Calculated properties

1. amorphous Hf61Ba39 oxide: r2SCAN+rVV10 (remark: a learned potential made the glass) electronic dielectric constant 3.75, εs 16.9
2. amorphous InGaOx (In:Ga = 75:25): r2SCAN+rVV10 (remark: a learned potential made the glass) electronic dielectric constant 4.34, εs 16.4
3. amorphous Zn₀.₇₇Ge₀.₁₃W₀.₁O₁.₃₃: r2SCAN+rVV10 (remark: a learned potential made the glass) electronic dielectric constant 3.91, εs 13.8
4. amorphous Si₀.₅₇Sr₀.₂₂Zr₀.₁₅Al₀.₀₆O₁.₇₅: r2SCAN+rVV10 (remark: a learned potential made the glass) electronic dielectric constant 2.74, εs 8.24
5. non-crystalline 72.6HfO<sub>2</sub>-27.4Ta<sub>2</sub>O<sub>5</sub> (mol%): r2SCAN+rVV10 (remark: a learned potential made the glass) electronic dielectric constant 4.29, εs 17.6
6. amorphous Si₀.₆₄Al₀.₂₅P₀.₁₁O₁.₉₃: r2SCAN+rVV10 (remark: a learned potential made the glass) electronic dielectric constant 2.19, εs 4.29
7. amorphous S₀.₅₃Ge₀.₂₉Sb₀.₁₈: r2SCAN+rVV10 (remark: a learned potential made the glass) electronic dielectric constant 8.89, εs 18.8
8. amorphous silicon aluminum oxynitride (Al/(Si+Al) = 0.22, N/(N+O) = 0.64): r2SCAN+rVV10 (remark: a learned potential made the glass) electronic dielectric constant 3.49, εs 7.69